ordered HfGe0.5Si0.5O4 [No. 12] was studied in GGA-PBEsol, where its unit cell volume (24 atoms) equals 253.4 Å³ and its volume per atom equals 10.56 Å³.
La2CuFeO6 [R-3] was studied in r2SCAN+U, where its unit cell volume (hexagonal axes, Z = 3) equals 353.7 Å³.
Within mBEEF, Al1 H1 P1 Rb1 [No. 186] is found to have a volume of the unit cell (Z = 2) of 176.7 Å³.
KCu3MnS4 [P-43m] was studied in MACE-MPA-0 (machine-learned potential), where its volume of the unit cell (9 atoms) equals 190.7 Å³.
Within DFT-LDA, AlNF [C2/m] is found to have a volume of the conventional unit cell (12 atoms) of 209.2 Å³ and a volume per atom of 17.43 Å³.
Hf2 O8 Ti1 V1 [No. 3] was studied in MACE-MPA-0 (machine-learned potential), where its unit cell volume equals 155.1 Å³, its number of atoms in the cell equals 12 and its volume per atom equals 12.93 Å³.
Within PET-MAD-S 1.6 (machine-learned potential), C1 Ge3 Si12 [No. 146] is found to have a unit cell volume (hexagonal axes) of 837.1 Å³ and a number of formula units Z of 3.
tetragonal strontium stannate was studied in PET-OMat-S (machine-learned potential), where its cell volume equals 275.2 Å³, its number of formula units Z equals 4 and its volume per atom equals 13.76 Å³.
Within r2SCAN+U, MgCrVO4 [Imma] is found to have a volume of the conventional unit cell (Z = 4) of 295.1 Å³.
Within optB88-vdW, Al1 In3 N4 [No. 8] is found to have a unit cell volume of 236.9 Å³ and a number of formula units Z of 2.
Within GGA-PBEsol, Bi2 Hf3 V1 Zr3 [No. 189] is found to have a cell volume of 195.5 Å³ and a number of formula units Z of 1.
O12 Os1 Sb6 [No. 148] was studied in rev-vdW-DF2 (remark: doubtful: two programs disagree under rev-vdW-DF2), where its conventional cell volume (hexagonal axes, Z = 3) equals 844.3 Å³.
Within PET-OMat-S (machine-learned potential), Si7C [P-43m] is found to have a cell volume of 140.2 Å³ and a number of atoms in the cell of 8.
Co1 Pt1 Te2 [No. 166] was studied in PET-OMAD-S (machine-learned potential), where its cell volume V (hexagonal axes, 12 atoms) equals 259.0 Å³.
Within GGA-PBEsol, Cd4 O2 Rb4 S1 Se3 [No. 1] is found to have a volume of the conventional unit cell of 366.4 Å³, a number of atoms in the cell of 14 and a volume per atom of 26.17 Å³.
Cl6 K2 Th1 [No. 139] was studied in r²SCAN, where its cell volume equals 1230 Å³ and its number of formula units Z equals 4.
Within RPBE, K2CuIn3Se6 [C2/c] (remark: it relaxed far from the starting structure) is found to have a volume of the conventional unit cell of 3128 Å³, a number of atoms in the cell of 96 and a volume per atom of 32.58 Å³.
CaGe2O3 [Pnma] was studied in r2SCAN+rVV10, where its unit cell volume (Z = 4) equals 383.5 Å³ and its volume per atom equals 15.98 Å³.
Within PET-OMat-S (machine-learned potential), ordered PbS0.8Se0.2 [No. 12] is found to have a unit-cell volume (20 atoms) of 552.9 Å³ and a volume per atom of 27.65 Å³.
Ra2ThO4 [Pbam] was studied in r²SCAN, where its conventional cell volume (14 atoms) equals 287.1 Å³ and its volume per atom equals 20.51 Å³.
Cd2HfZrN4 [P2/m] was studied in LDA+U, where its volume of the conventional unit cell (8 atoms) equals 98.28 Å³ and its volume per atom equals 12.28 Å³.
Within PET-MAD-S 1.6 (machine-learned potential), Ag3 Cu1 [No. 221] is found to have a cell volume (4 atoms) of 63.87 Å³ and a volume per atom of 15.97 Å³.
Co1 Pt8 [No. 139] was studied in r²SCAN, where its unit-cell volume (Z = 2) equals 268.9 Å³.
Within r²SCAN, Cu2 Se3 Sn1 Te1 Zn1 [No. 1] is found to have a cell volume of 195.4 Å³ and a number of atoms in the cell of 8.